First-principles data

orthorhombic VAlO3 in Pnma by HSE → high-frequency dielectric constant 4.60, n 2.14, birefringence magnitude 0.136, electronic zero-frequency reflectivity R(0) 0.132, electronic part of the polarisability (α_el) 5.78 Å³ per formula unit
Co4Ga3Al in P4/mmm by r²SCAN → Al 3p electron count per atom (filled states) 2.3, centre of gravity of the occupied Al 3p states with respect to the Fermi energy -4.39 eV